{"formula": "LaMn2Pt3", "sg": "#191", "xc": "r²SCAN", "states at Fermi level with spin-orbit coupling [per eV per atom]": 0.39, "cohesive energy with spin-orbit coupling [eV/atom]": 5.13}
{"formula": "ScHfSn", "sg": "#129", "xc": "PET-MAD-S 1.6 (machine-learned potential)", "bulk modulus [GPa]": 77}
{"formula": "Mo4AlGeC2", "sg": "#187", "xc": "r²SCAN", "resistivity times mean free path along worst axis [×10⁻¹⁶ Ω m²]": 45.3}
{"formula": "Ba2SnSb2", "sg": "#71", "xc": "r2SCAN+rVV10", "elastic constant (C11) [GPa]": 61.0, "elastic constant (C12) [GPa]": 34.2, "elastic constant (C13) [GPa]": 23.7, "elastic constant (C22) [GPa]": 54.7, "elastic constant (C23) [GPa]": 18.0, "elastic constant (C33) [GPa]": 82.4}
{"formula": "Y3Mg3Rh2Zn", "sg": "#189", "xc": "r²SCAN", "remark": "metallic, and in good metals electrons carry most of the heat", "bulk over shear modulus": 2.76, "longitudinal sound speed [km/s]": 4.58, "transverse sound speed [km/s]": 2.26, "mean sound speed [km/s]": 2.54, "Debye temperature [K]": 274, "minimum lattice thermal conductivity [W/(m K)]": 0.66}
{"formula": "TiSb2", "sg": "#140", "case": "isolated Sr solute atom", "xc": "r²SCAN", "remark": "it replaces Ti; with a chemical potential of -1.25 eV for the replaced atom", "heat of solution from its element [eV]": 0.16}
{"formula": "Sr3Pd2Ag4", "sg": "#12", "xc": "r²SCAN", "plasma frequency [eV]": 4.57, "rms Fermi velocity [×10⁵ m/s]": 8.03, "resistivity times mean free path [×10⁻¹⁶ Ω m²]": 19.6, "lowest plasma frequency [eV]": 3.71, "highest plasma frequency [eV]": 5.01, "resistivity times mean free path along best axis [×10⁻¹⁶ Ω m²]": 16.2}
{"formula": "VIr4Ga3", "sg": "I4/mmm", "xc": "r²SCAN", "electrons per atom (filled shells, Ga 4p)": 2.3, "band centre from the Fermi level (filled shells, Ga 4p) [eV]": -5.09}